| crystal | theory | mass density ρ<sub>m</sub> [g/cm³] | number of atoms per unit volume [atoms/nm³] | average cation coordination |
|---|---|---|---|---|
| amorphous Si86Ta14 oxynitride with 22% N | a learned potential | 3.204 | 70.437 | 4.116 |